DFT results

Q: What does dielectric-dependent PBE0 give for the Si0.9Al0.1O1.95/GaN interface (remark: a learned potential made the glass)?
A: The theoretical energy gap of the insulator is 9.318 eV.

Task: estimate the dielectric-dependent PBE0 result for the Zr0.8Al0.2O1.38N0.35/Ge interface (remark: a learned potential made the glass; this method failed its lab check).
Answer: theoretical energy gap of the insulator 4.417 eV

Task: estimate the dielectric-dependent PBE0 result for the Y0.6Zr0.4O1.7/GaN interface (remark: a learned potential made the glass).
Answer: theoretical energy gap of the insulator 5.832 eV

Q: What does dielectric-dependent PBE0 give for the Mg0.8Ta0.2O1.3/SiGe3 interface (remark: a learned potential made the glass; this method failed its lab check)?
A: The theoretical energy gap of the insulator is 6.138 eV.

Q: What does dielectric-dependent PBE0 give for the Al2Be2O5/1L-MoS2 interface (remark: a learned potential made the glass; this method failed its lab check)?
A: The theoretical energy gap of the insulator is 7.668 eV.

Q: What does dielectric-dependent PBE0 give for amorphous Dy0.6Ba0.4O1.3 on 4H-SiC (remark: a learned potential made the glass; 4f levels left out)?
A: The theoretical energy gap of the insulator is 4.816 eV.

Task: estimate the dielectric-dependent PBE0 result for the La2Sn2O7/GaN interface (remark: a learned potential made the glass).
Answer: theoretical energy gap of the insulator 4.46 eV

Q: What does dielectric-dependent PBE0 give for the Nb0.6Hf0.4O2.3/InGaAs2 interface (remark: a learned potential made the glass; this method failed its lab check)?
A: The theoretical energy gap of the insulator is 5.210 eV.

Q: What does dielectric-dependent PBE0 give for the Al0.7Sc0.3O1.5/4H-SiC interface (remark: a learned potential made the glass)?
A: The theoretical energy gap of the insulator is 6.78 eV.

Task: estimate the dielectric-dependent PBE0 result for the La0.9Ti0.1O1.55/GaN interface (remark: a learned potential made the glass).
Answer: theoretical energy gap of the insulator 5.12 eV

Task: estimate the dielectric-dependent PBE0 result for the Al0.8Sr0.2O1.02N0.25/InP interface (remark: a learned potential made the glass; this method failed its lab check).
Answer: theoretical energy gap of the insulator 5.492 eV

Q: What does dielectric-dependent PBE0 give for amorphous Ti0.9Ta0.1O2.05 on InAlAs2 (remark: a learned potential made the glass; this method failed its lab check)?
A: The theoretical energy gap of the insulator is 4.654 eV.

Q: What does dielectric-dependent PBE0 give for the Ta0.6La0.4O1.8N0.2/Si interface (remark: a learned potential made the glass; this method failed its lab check)?
A: The theoretical energy gap of the insulator is 5.011 eV.

Q: What does dielectric-dependent PBE0 give for the Al0.9Hf0.1O1.55/Si interface (remark: a learned potential made the glass; this method failed its lab check)?
A: The theoretical energy gap of the insulator is 7.106 eV.

Q: What does dielectric-dependent PBE0 give for the AlO1.09N0.27/Ge interface (remark: a learned potential made the glass; this method failed its lab check)?
A: The theoretical energy gap of the insulator is 5.923 eV.